Calculated properties

[r²SCAN+rVV10] Te0.53Si0.25Ge0.22 glass (remark: a learned potential made the glass): gravimetric density = 4.725 g/cc, elastic modulus = 26.628 GPa, average coordination number Z = 2.923, mean nearest-neighbour bond distance = 2.569 Å, formation energy per atom = 0.053 eV per atom
[LDA] Fe7Ni in Pmmm, -2.25% (001) biaxial strain: electronic DOS in a window of about ±0.2 eV centered on the Fermi energy = 1.189 states/eV per atom, spin polarisation near the Fermi level = -14.36 %, highest spin magnetic moment among all atomic sites = 2.600 μB
[r²SCAN+rVV10 with HSE06 band edges] AgZn2InTe4 in I-42m, Mn_Zn, in the growth limit that most favours this defect: formation energy at the VBM for charge state -1 = 1.94 eV
[LC-ωPBE] InGaZnO4 in R3m, ε_[11-20] = -1.5%, uniaxial: volume per atom = 11.4 Å^3/atom
[r²SCAN with spin–orbit coupling] Zr2VNi in P4/mmm: anisotropy constant K = 0.28 MJ/m³, MCA energy = 0.12 meV per magnetic atom
[r2SCAN] Ni3Cu in C2/m, Cd_Cu, sublattice concentration 1/9: electronic DOS in a window of about ±0.4 eV centered on the Fermi energy = 1.011 states/eV per atom, spin polarisation near the Fermi level = -67.90 %, highest spin magnetic moment among all atomic sites = 0.805 μB
[r²SCAN+rVV10] Mo (110)/W2C (101): work of separation = 4.81 J m-2, adhesion work (no more than twice the surface energy of the metal) = 4.81 J m-2, contact angle θ = 65 °, interfacial distance = 1.57 Å
[r²SCAN+U] BaCrF5 in C2/c: 5p orbital population per Ba atom (occupied states) = 5.9, DOS-weighted average of E − E_VBM over occupied Ba 5p states = -10.41 eV, 3d orbital population per Cr atom (occupied states) = 3.8, DOS-weighted average of E − E_VBM over occupied Cr 3d states = -2.15 eV, 2p orbital population per F atom (occupied states) = 5.7, DOS-weighted average of E − E_VBM over occupied F 2p states = -3.46 eV
[r²SCAN with HSE06 band edges] wolframite-type ScTaO4 in P2/c, Zr_Sc: photoluminescence linewidth at room temperature for recombination of a valence-band hole with the defect in charge state 0 = 0.66 eV
[r²SCAN+rVV10] CaAu2SnSe4 in I222: DOS-weighted average of E − E_VBM over occupied Se 4p states = -2.74 eV
[r²SCAN with spin–orbit coupling] CsCl-type CaO, holes: peak τ-scaled power factor σS²/τ at room temperature = 19 ×10¹⁰ W/(m K² s), peak τ-scaled power factor σS²/τ at 600 K = 57 ×10¹⁰ W/(m K² s), peak τ-scaled power factor σS²/τ at 900 K = 110 ×10¹⁰ W/(m K² s)
[r2SCAN] MgLaCu2Zn2 in P-3m1, same cell size and shape as MgLaAu2Zn2: min. optical phonon freq. at Γ (imag. as negative) = 71.60 cm-1
[r2SCAN] MgTiCo2 in P4/mmm: ωp = 3.75 eV, rms band velocity at the Fermi level = 5.34 ×10⁵ m/s, electrical resistivity times electron MFP = 19.3 ×10⁻¹⁶ Ω m², minimum unscreened plasma frequency = 2.19 eV, plasma frequency along the direction where it is highest = 4.32 eV, resistivity–mean free path product along the best axis = 14.8 ×10⁻¹⁶ Ω m²
[r2SCAN] π-Mg3FeAl9Si5: dν/dP of the highest-wavenumber mode = 6.5 cm-1/GPa, γi of the highest-frequency mode = 1.48, lowest mode Grüneisen constant from 50 cm-1 upwards = 0.9, K = 90 GPa
[r²SCAN+rVV10] TlNbH2Cl8 in P-1: volume per atom = 23.8 Å^3/atom
[r²SCAN+rVV10] Ca2SiSe4 in Ama2, at 300 K: 3rd-order/2nd-order force ratio in percent for thermal displacements with classical statistics = 18, 100 × τ_4ph⁻¹/τ_total⁻¹ for heat-carrying modes = 20, coherences' conductivity κC as a percentage of total lattice thermal conductivity = 46
[r2SCAN] YMoN3 in Ama2, absolute temperature 300 K: lattice thermal conductivity κL of an individual 100 nm crystallite along the a axis = 5.8 W m-1 K-1, grain-interior phonon thermal conductivity parallel to b at 100 nm grain size = 2.3 W m-1 K-1, κL along c in a single 100 nm grain = 2.5 W m-1 K-1
[r2SCAN] Ba3InTc2O9 in P63/mmc: formation energy = -2.38 eV per atom
[PET-MAD-S 1.6+D3(BJ) (machine-learned potential)] AsSe2S3F in P1: min. optical phonon freq. at Γ (imag. as negative) = 23.74 cm-1
[r2SCAN] Rb2Pb(SeO4)2 in R-3m: formation energy = -1.33 eV per atom
[LDA+SOC] Fe5Ge in P-3m1: electronic DOS in a window of about ±0.2 eV centered on the Fermi energy = 0.921 states/eV per atom, highest spin magnetic moment among all atomic sites = 2.375 μB, maximum absolute m_orb over all atomic sites = 0.060 μB
[PBEsol] Ti3RuRh2 in P4/mmm: volume per atom = 14.3 Å^3/atom
[r2SCAN] FrUSbO6 in Imma: electron band mass = 33.00 m₀
[r²SCAN+rVV10] AlI2Cl5 in Pmn21: formation energy = -0.93 eV per atom